Calculated properties

With GGA-PBE, we obtain for tetragonal In₂Fe₉La (space group P4/mbm, No. 127) a volume of the unit cell (24 atoms) of 363.6 Å³.
Calculations on tetragonal PtAl₂ (space group I4/mcm, No. 140) with PET-OMat-S (machine-learned potential) yield a cell volume of 196.7 Å³ and a number of atoms in the cell of 12.
With PET-OMat-S (machine-learned potential), we obtain for TaRu3 (space group Pm-3m) a unit cell volume of 59.16 Å³ and a number of atoms in the cell of 4.
With r²SCAN, we obtain for orthorhombic Ag₅MgCa₁₂ (space group Immm, No. 71) a unit cell volume of 1158 Å³ and a number of formula units Z of 2.
With HSE, we obtain for In3AlNAs3 (space group P3m1) a unit cell volume of 188.3 Å³ and a number of atoms in the cell of 8.
With r²SCAN, we obtain for tetragonal Sn₂Pd₄Co₂Sc₅Sb₃ (space group I4̄m2, No. 119) a unit cell volume of 634.2 Å³ and a number of atoms in the cell of 32.
With r2SCAN+rVV10, we obtain for cadmium silicon phosphide chalcopyrite a unit-cell volume (Z = 4) of 336.8 Å³.
With rev-vdW-DF2, we obtain for rhombohedral IrTe₆Br₃ (space group R3̄c, No. 167) a cell volume (hexagonal axes) of 1864 Å³ and a number of atoms in the cell of 60.
Calculations on orthorhombic BiLa₄Mg₄Sb₃O₂ (space group Amm2, No. 38) with r2SCAN+D3(BJ)-ATM yield a unit-cell volume (28 atoms) of 655.2 Å³.
With GGA-PBEsol, we obtain for cubic GaNiCr₄S₈ (space group F4̄3m, No. 216) a unit-cell volume of 918.8 Å³ and a number of formula units Z of 4.
Calculations on GeSi3C6 (space group R3m) with GFN1-xTB (tight binding) yield a unit-cell volume (hexagonal axes) of 319.6 Å³ and a number of formula units Z of 3.
With GGA-PBE, we obtain for cubic tungsten(VI) oxide a volume of the unit cell of 55.80 Å³, a number of atoms in the cell of 4 and a volume per atom of 13.95 Å³.
Calculations on orthorhombic barium monosilicide (BaSi) (space group Cmcm, No. 63) with GGA-PBEsol yield a volume of the conventional unit cell (Z = 4) of 240.3 Å³ and a volume per atom of 30.03 Å³.
Calculations on PbTaNO2 (space group P4mm) with GGA-PBEsol yield a unit-cell volume (Z = 1) of 67.38 Å³ and a volume per atom of 13.48 Å³.
With r²SCAN, we obtain for rhombohedral Ga₃AgCs₂F₁₂ (space group R3̄m, No. 166) a unit cell volume (hexagonal axes, 54 atoms) of 857.0 Å³.
With HSE, we obtain for triclinic Ta₄WCrZr₂C₈ (space group P1̄, No. 2) a unit-cell volume of 178.5 Å³ and a number of atoms in the cell of 16.